{"compound": "Ti2LaBaO5", "space_group": "P4/mmm, no. 123", "method": "r2SCAN", "unit-cell volume [Å³]": 121.5, "number of formula units Z": 1, "volume per atom [Å³]": 13.50}
{"compound": "ZnPd12Sc3", "space_group": "P4/mmm, no. 123", "method": "r2SCAN", "unit-cell volume [Å³]": 246.6, "number of formula units Z": 1, "volume per atom [Å³]": 15.41}
{"compound": "TiHfN2", "space_group": "Cm, no. 8", "method": "r2SCAN", "unit-cell volume (24 atoms) [Å³]": 255.2, "volume per atom [Å³]": 10.63}
{"compound": "In2ZnTe2Se2", "space_group": "C2, no. 5", "method": "N12", "unit-cell volume (Z = 2) [Å³]": 427.4}
{"compound": "Mo2TaTi", "space_group": "Pmmm, no. 47", "method": "PBEsol", "unit-cell volume (4 atoms) [Å³]": 63.37}
{"compound": "MgGeP2", "space_group": "I-42d", "method": "PET-OMat-S (machine-learned potential)", "unit-cell volume [Å³]": 361.2, "number of formula units Z": 4}
{"compound": "Ca3PClBr2", "space_group": "P4/mmm, no. 123", "method": "PBEsol", "unit-cell volume (Z = 1) [Å³]": 190.0, "volume per atom [Å³]": 27.15}
{"compound": "chalcopyrite CuAlS2", "space_group": "I-42d", "method": "rVV10", "unit-cell volume (Z = 4) [Å³]": 303.8}
{"compound": "Sr2Cu2In", "space_group": "Immm", "method": "PBEsol", "unit-cell volume [Å³]": 245.5, "number of atoms in the cell": 10, "volume per atom [Å³]": 24.55}
{"compound": "C10H11ClN2O2S", "space_group": "P-1", "method": "r2SCAN+rVV10", "unit-cell volume [Å³]": 553.5, "number of formula units Z": 2}
{"compound": "BeIn2P2S", "space_group": "P-6m2", "method": "PBE", "unit-cell volume [Å³]": 139.8, "number of atoms in the cell": 6}
{"compound": "Cu3Te2", "space_group": "Cmcm, no. 63", "method": "PET-OMat-S (machine-learned potential)", "unit-cell volume [Å³]": 380.8, "number of atoms in the cell": 20}
{"compound": "In2Mg2Co", "space_group": "P4/mmm, no. 123", "method": "HSE06", "unit-cell volume [Å³]": 113.6, "number of formula units Z": 1}
{"compound": "Zr5Si2Bi", "space_group": "I4/mcm, no. 140", "method": "r2SCAN", "unit-cell volume (Z = 4) [Å³]": 661.1, "volume per atom [Å³]": 20.66}
{"compound": "cubic TaNaO3", "method": "LDA", "unit-cell volume (5 atoms) [Å³]": 60.46}
{"compound": "HfAg2Cs2S4", "space_group": "C222, no. 21", "method": "r2SCAN", "unit-cell volume [Å³]": 530.5, "number of atoms in the cell": 18}
{"compound": "W6V5Ta", "space_group": "Immm, no. 71", "method": "SevenNet-l3i5 (machine-learned potential)", "unit-cell volume (Z = 2) [Å³]": 361.5}
{"compound": "GdV2Ru4Si2", "space_group": "P4/nmm", "method": "r2SCAN", "unit-cell volume (Z = 2) [Å³]": 274.3}
{"compound": "Cu2CaNaSb2", "space_group": "P-3m1, no. 164", "method": "r2SCAN", "unit-cell volume (6 atoms) [Å³]": 144.7}
{"compound": "Au3K3P2", "space_group": "R-3m, no. 166", "method": "MACE-MPA-0 (machine-learned potential)", "remark": "doubtful: it relaxed to a cell whose proportions differ from the given one's by over 8%", "unit-cell volume (hexagonal axes, 24 atoms) [Å³]": 720.5}
{"compound": "Si7C", "space_group": "P-43m", "method": "PBEsol", "unit-cell volume [Å³]": 137.5, "number of formula units Z": 1}
{"compound": "SnSi3O8", "space_group": "Cmmm, no. 65", "method": "r2SCAN-L", "unit-cell volume [Å³]": 212.8, "number of formula units Z": 2, "volume per atom [Å³]": 8.866}
{"compound": "defect chalcopyrite Ga2HgS4", "method": "PBEsol", "unit-cell volume [Å³]": 314.9, "number of atoms in the cell": 14}
{"compound": "NiMnTe2", "space_group": "R-3m, no. 166", "method": "SevenNet-l3i5 (machine-learned potential)", "unit-cell volume (hexagonal axes, Z = 3) [Å³]": 237.3}
{"compound": "RbCsH2Cl4", "space_group": "I422, no. 97", "method": "PBEsol", "unit-cell volume [Å³]": 435.4, "number of atoms in the cell": 16}
{"compound": "BaIrRhP2", "space_group": "I-4m2", "method": "r2SCAN", "unit-cell volume [Å³]": 199.0, "number of atoms in the cell": 10}
{"compound": "NbCaGe3", "space_group": "P6_3/mmc, no. 194", "method": "r2SCAN", "unit-cell volume (Z = 2) [Å³]": 204.1}
{"compound": "KCu4Cl7", "space_group": "Pmn21", "method": "r2SCAN+U+rVV10", "unit-cell volume (24 atoms) [Å³]": 540.5, "volume per atom [Å³]": 22.52}
{"compound": "Y2AsPO8", "space_group": "I-4m2", "method": "SevenNet-l3i5 (machine-learned potential)", "unit-cell volume (Z = 2) [Å³]": 312.3}
{"compound": "In2NP", "space_group": "R3m, no. 160", "method": "LDA", "unit-cell volume (hexagonal axes, Z = 3) [Å³]": 237.5}
{"compound": "SnTlF3", "space_group": "R-3, no. 148", "method": "LDA", "unit-cell volume (hexagonal axes, Z = 6) [Å³]": 558.2, "volume per atom [Å³]": 18.61}
{"compound": "SnCdP2 chalcopyrite", "method": "revPBE+D3", "unit-cell volume (Z = 4) [Å³]": 397.4}